Calculated properties

Q: What does r2SCAN+rVV10 give for La5O2Zn2 (Ima2)?
A: The occupation n_2p per O atom is 4.7 and the occupied O 2p band centre relative to EF is -5.29 eV.

Q: What does PET-MAD-S 1.6 (machine-learned potential) give for Mg2Se2Sn3Te3 (Immm) ((001) biaxial strain, ε = +0.75%)?
A: The total energy per atom referenced to zero strain is 0.829 meV atom⁻¹ and the ⟨σ∥⟩ (tension positive) is 0.629 GPa.

Q: What does r2SCAN with HSE06 band edges give for the point defect Cr_Sn in AsBePSn (I2_12_12_1) (remark: further charges may be stable)?
A: The zero-phonon line for electron capture in charge state 0 is 0.70 eV, the relaxation energy for electron capture in charge state 0 is 0.22 eV, the mean energy of the phonons coupled to electron capture by a center of charge 0 is 36 meV, the lower limit on the Huang–Rhys factor for electron capture by a center of charge 0 is 6.0, the classical electron capture barrier ΔEb (initial charge 0) is 0.28 eV and the peak emission energy Eem for electron capture at charge 0 (if radiative) is 0.49 eV.

Q: What does HSE give for the (C_N + Sc_Al) complex in wurtzite AlN (P6_3mc)?
A: The Eb (energy cost of separating the pair) for Fermi energy at mid-gap is -0.06 eV, the Eb (energy cost of separating the pair) for Fermi energy at the conduction band edge is -0.06 eV and the Eb (energy cost of separating the pair) for neutral pair from neutral constituents is 0.43 eV.

Q: What does r²SCAN give for the 121Sb Mössbauer parameters of HfPd9Sb2 (P4/mmm)?
A: The Sb isomer shift δ (vs. InSb) is 0.80 mm/s, the nuclear quadrupole coupling constant of antimony is -1.47 mm/s, the Vzz at the Sb nucleus is 3.35 ×10²¹ V/m² and the η of the EFG at Sb is 0.00.

Q: What does r2SCAN+SOC give for holes in CsHS2O7 (P-1) (remark: The holes are so heavy that they may hop rather than move in bands, which the calculation assumes)?
A: The Seebeck coefficient at 300 K and a carrier concentration of 1e+18 cm⁻³ is 748 μV/K, the Seebeck coefficient at 300 K and a carrier concentration of 1e+19 cm⁻³ is 550 μV/K, the Seebeck coefficient at 300 K and a carrier concentration of 1e+20 cm⁻³ is 351 μV/K and the Seebeck coefficient at 300 K and a carrier concentration of 1e+21 cm⁻³ is 152 μV/K.

Q: What does r2SCAN+rVV10 give for Pt(111) (Fm-3m) grown on LuN(100) (Fm-3m) (remark: this method failed a lab check: work of separation)?
A: The work of separation is 2.53 J m-2.

Q: What does r²SCAN give for the (010) surface of Cu2ZnGeTeS3 (Cm) (ending in S over Cu, from the bulk band edges)?
A: The conduction band minimum below the vacuum level is 4.85 eV.

Measurements on OPb (litharge (red), P4/nmm) find a density of 9.335 g/cm³. Measurements on OPb (phase not stated) find a cohesive energy of 661.5 kJ/mol, or 3.428 eV per atom (standard enthalpy of atomisation at 298 K) and a formation enthalpy of -52.1 kcal/mol (298 K).
Task: estimate the r2SCAN+rVV10 result for OPb (Pmn2_1).
Answer: E_above_hull 35 meV atom⁻¹, cohesive energy per atom 4.21 eV/atom, crystal density 9.86 g/cm^3 and formation energy with SOC -1.118 eV/atom

Q: What does r²SCAN give for the (10-11) surface of CaO6Ru2 (P-31m) (O-terminated, with O and Ru beneath, from the bulk band edges)?
A: The E_vac − E_VBM is 6.24 eV.

Task: estimate the r2SCAN+rVV10 result for Cu2GeSe4Sr (Ama2).
Answer: BTE-calculated LTC along the a axis at 300 K using r2SCAN 1.61 W m-1 K-1, κL along b at 300 K (r2SCAN, phonon BTE) 1.12 W m-1 K-1, c-axis κ_lat at 300 K from first-principles Boltzmann transport (r²SCAN) 1.72 W m-1 K-1, phonon mean-free-path at a normalised accumulated thermal conductivity of 0.5 at 300 K (Peierls–Boltzmann equation, r²SCAN) 35.4 nm, Tr(κL)/3 of the isotopically pure material at 300 K (BTE, r2SCAN functional) 1.49 W m-1 K-1 and 4-phonon to total scattering rate ratio for heat-carrying modes (phonon BTE, r2SCAN, 300 K) 7.0 %

Q: What does r²SCAN give for a neutral Sn vacancy in Ti2Ni2Sn (P42/mnm) (40-atom cell)?
A: The average outward movement of the atoms coordinating the defect site is -0.028 Å and the displacement d_max of the most displaced host atom is 0.066 Å.

Q: What does r²SCAN give for the (010) surface of Ga4NbO8 (C2/m) (ending in GaO1.5 (out of Ga4NbO8) over Ga3NbO6.5 (out of Ga4NbO8) and Ga4NbO8)?
A: The γ_surf is 1.31 J m-2.

Q: What does r2SCAN+rVV10 give for V(110) (Im-3m) grown on Ta2B(211) (I4/mcm), coincidence cell 3?
A: The work of separation is 5.81 J m-2, the minimum interfacial distance is 2.30 Å and the contact potential across the interface is 0.536 eV.

Task: estimate the r²SCAN result for Zn3Zr (Pmmn).
Answer: Vzz at the Zr nucleus -3.71 ×10²¹ V/m², η of the EFG at Zr 0.46, Zr quadrupolar coupling constant CQ (absolute value) 15.8 MHz and highest nuclear quadrupole resonance frequency of zirconium 4.55 MHz

Q: What does r²SCAN give for AlB14Li (Imma)?
A: The Al quadrupolar coupling constant CQ (absolute value) is 17.1 MHz and the highest nuclear quadrupole resonance frequency of aluminum is 4.62 MHz.

Task: estimate the r²SCAN result for B4Rh15Y5 (P4/mmm).
Answer: mean atoms-in-molecules (AIM) basin volume for Y 13.1 Å3, mean atoms-in-molecules (AIM) basin volume for Rh 17.6 Å3 and mean atoms-in-molecules (AIM) basin volume for B 6.5 Å3

Task: estimate the r2SCAN with HSE06 band edges result for the point defect F_Se in Al4C2SSe (I-4) (at the chemical potential limit most favorable to the defect).
Answer: ΔEf(q = +1) with the Fermi energy at the VBM -0.07 eV, ΔEf(q = 0) with the Fermi energy at the VBM 2.17 eV and ΔEf(q = -1) with the Fermi energy at the VBM 5.02 eV

Task: estimate the r²SCAN result for Ag2F8Mg (P2_1/c).
Answer: rms atomic displacement of silver per Cartesian direction at 0 K 0.039 Å, rms atomic displacement of magnesium per Cartesian direction at 0 K 0.054 Å and rms atomic displacement of fluorine per Cartesian direction at 0 K 0.068 Å

Q: What does r²SCAN give for LaGaOSe2 (Pca21) (at 300 K)?
A: The median heat-carrier MFP is 32 nm, the median vg of heat-carrying phonons is 2.0 km/s and the median lifetime of heat-carrying phonons is 18 ps.

Q: What does GGA-PBEsol give for As2BiCd2SbSn2 (C2) (ε_[100] = +1.2%, uniaxial)?
A: The frequency of the lowest Γ-point optical mode (negative values denote imaginary frequencies) is 30.14 cm⁻¹.

Q: What does HSE give for Cu2SiTe4 (I-42m)?
A: The electronic DOS in a window of about ±0.2 eV centered on the Fermi energy is 0.508 states/eV per atom.

Q: What does r²SCAN give for Ca2MgNi2 (Immm) (remark: metallic, and in good metals electrons carry most of the heat)?
A: The bulk modulus divided by modulus of rigidity is 1.93, the vl is 4.94 km/s, the transverse elastic wave velocity vt is 2.73 km/s, the average sound velocity is 3.05 km/s, the TD is 329 K and the minimum lattice thermal conductivity κ_min is 0.76 W m-1 K-1.

Task: estimate the r²SCAN result for GaNi3Zr2 (P6_3/mmc).
Answer: density of states at the Fermi level 0.72 per eV per atom